Simulation summary

- Ba2GeSi (space group Amm2, No. 38): r2SCAN distance to the convex hull 17 meV/atom, cohesive energy 3.76 eV/atom, electronic density of states at the Fermi level N(EF) 0.35 per eV per atom, bare electronic specific heat coefficient γ 3.32 mJ/(mol K²), density ρ 4.81 g/cm^3
- AcCs2F6 (space group P-62m, No. 189): r2SCAN distance to the convex hull 71 meV/atom, cohesive energy 4.42 eV/atom, electronic density of states at the Fermi level N(EF) 1.20 per eV per atom, bare electronic specific heat coefficient γ 25.56 mJ/(mol K²), density ρ 5.39 g/cm^3, heat of formation with spin-orbit effects included -3.298 eV/atom
- NbMn4P2 (space group P42/mnm): r2SCAN distance to the convex hull 127 meV/atom, cohesive energy 4.21 eV/atom, electronic density of states at the Fermi level N(EF) 0.56 per eV per atom, bare electronic specific heat coefficient γ 9.24 mJ/(mol K²), density ρ 7.16 g/cm^3
- AgCu3Zr8 (space group P4/mmm, No. 123): r2SCAN distance to the convex hull 0.0 meV/atom, cohesive energy 5.13 eV/atom, electronic density of states at the Fermi level N(EF) 0.55 per eV per atom, bare electronic specific heat coefficient γ 15.6 mJ/(mol K²), density ρ 7.19 g/cm^3
- LaNi2Sb2 (space group C2/m): r2SCAN distance to the convex hull 31 meV/atom, cohesive energy 4.38 eV/atom, electronic density of states at the Fermi level N(EF) 0.45 per eV per atom, bare electronic specific heat coefficient γ 5.35 mJ/(mol K²), density ρ 8.06 g/cm^3, heat of formation with spin-orbit effects included -0.709 eV/atom
- CuPdTi4 (space group P4/mmm, No. 123): r2SCAN distance to the convex hull 9 meV/atom, cohesive energy 4.73 eV/atom, electronic density of states at the Fermi level N(EF) 0.43 per eV per atom, bare electronic specific heat coefficient γ 6.12 mJ/(mol K²), density ρ 6.41 g/cm^3
- CoFe (space group Fd-3m, No. 227): r2SCAN distance to the convex hull 120 meV/atom, cohesive energy 4.79 eV/atom, electronic density of states at the Fermi level N(EF) 0.64 per eV per atom, bare electronic specific heat coefficient γ 3.02 mJ/(mol K²), density ρ 8.40 g/cm^3 [experiment: CoFe (phase not stated): density 8031 kg/m³]
- Ru8ScY3 (space group R3m, No. 160): r2SCAN distance to the convex hull 37 meV/atom, cohesive energy 5.86 eV/atom, electronic density of states at the Fermi level N(EF) 0.86 per eV per atom, bare electronic specific heat coefficient γ 24.4 mJ/(mol K²), density ρ 8.96 g/cm^3
- BaAuGe2 (space group Cmcm): r2SCAN distance to the convex hull 28 meV/atom, cohesive energy 3.87 eV/atom, electronic density of states at the Fermi level N(EF) 0.40 per eV per atom, bare electronic specific heat coefficient γ 3.72 mJ/(mol K²), density ρ 8.04 g/cm^3, heat of formation with spin-orbit effects included -0.579 eV/atom
- CoMgSn2 (space group Cmcm, No. 63): r2SCAN distance to the convex hull 100 meV/atom, cohesive energy 3.24 eV/atom, electronic density of states at the Fermi level N(EF) 0.38 per eV per atom, bare electronic specific heat coefficient γ 3.56 mJ/(mol K²), density ρ 6.99 g/cm^3, heat of formation with spin-orbit effects included 0.003 eV/atom
- PdRh2Sn4 (space group C2/m, No. 12): r2SCAN distance to the convex hull 59 meV/atom, cohesive energy 4.41 eV/atom, electronic density of states at the Fermi level N(EF) 0.32 per eV per atom, bare electronic specific heat coefficient γ 5.32 mJ/(mol K²), density ρ 9.17 g/cm^3, heat of formation with spin-orbit effects included -0.403 eV/atom
- AlLaPd2 (space group R-3m, No. 166): r2SCAN distance to the convex hull 0.0 meV/atom, cohesive energy 4.83 eV/atom, electronic density of states at the Fermi level N(EF) 0.53 per eV per atom, bare electronic specific heat coefficient γ 4.96 mJ/(mol K²), density ρ 7.52 g/cm^3